Task: estimate the r²SCAN+U result for LiWP$_2$O$_7$ (P2$_1$).
Answer: energy above hull 6 meV/atom and density 4.35 g/cm³

Q: What does r2SCAN give for Cu$_2$ZnSiSe$_2$S$_2$ (Fmm2)?
A: The electron mass (along b) is 0.19 m_e, the electron mass (along a) is 0.20 m_e and the electron mass (along c) is 0.24 m_e.

Task: estimate the r2SCAN result for CeY$_2$PuP$_4$ (P2/m).
Answer: nearest neighbours (Y–P) 2.85 Å, nearest neighbours (Pu–P) 2.88 Å and nearest neighbours (Ce–P) 2.91 Å

Task: estimate the r2SCAN result for Ca$_3$Y$_3$Sn$_4$ (Amm2).
Answer: electrons per atom (filled shells, Y 4d) 2.1, band centre from the Fermi level (filled shells, Y 4d) -1.46 eV, electrons per atom (filled shells, Sn 5s) 1.5, band centre from the Fermi level (filled shells, Sn 5s) -7.38 eV, electrons per atom (filled shells, Sn 5p) 3.5 and band centre from the Fermi level (filled shells, Sn 5p) -2.03 eV

Q: What does r2SCAN give for Ba$_4$MgIn$_3$ (P4/mmm)?
A: The elastic constant (C11) is 46.3 GPa, the elastic constant (C12) is 2.8 GPa, the elastic constant (C13) is 16.0 GPa, the elastic constant (C33) is 30.6 GPa, the elastic constant (C44) is 21.8 GPa and the elastic constant (C66) is 8.0 GPa.

Q: What does r²SCAN+rVV10 give for Ac$_2$SiBr$_2$ (P-3m1)?
A: The field gradient Vzz (Ac) is 9.20 ×10²¹ V/m², the field gradient's asymmetry (Ac) is 0.00, the field gradient Vzz (Si) is -0.123 ×10²¹ V/m², the field gradient Vzz (Br) is -2.13 ×10²¹ V/m² and the field gradient's asymmetry (Br) is 0.00.

Q: What does r2SCAN give for CeAl$_4$ (Imma)?
A: The density is 4.12 g/cm³, the energy above competing phases is 18 meV/atom, the cohesive energy is 4.02 eV/atom and the states at Fermi level is 0.45 per eV per atom.
Experiment gives CeAl4 (phase not stated) a density of 4.05 g/cm³.

Task: estimate the r2SCAN result for the (1 1 0) ordered FrBr$_{0.4}$I$_{0.6}$ surface (C2/m) (5.1 Å thick film).
Answer: surface electron affinity 1.65 eV

Q: What does r2SCAN give for Al$_3$Si/a-Al$_2$O$_3$ (remark: a learned potential made the glass)?
A: The work function of the parted electrode is 4.223 eV and the unrelaxed work of separation is 1.802 J/m².

Task: estimate the PET-MAD-S 1.6 (machine-learned potential) result for Sr$_2$SiN$_2$F$_2$ (P-3m1).
Answer: lowest optical phonon at the zone centre (negative if imaginary) 65.52 cm⁻¹

Task: estimate the r2SCAN result for a chemically disordered alloy of Y$_{0.067}$In$_{0.933}$N (P6$_3$mc).
Answer: volume 15.8 Å³/atom

Q: What does r2SCAN give for KTi₂V₃O₁₂ (R3̄c, No. 167)?
A: The mean electron effective mass is 1.50 m_e.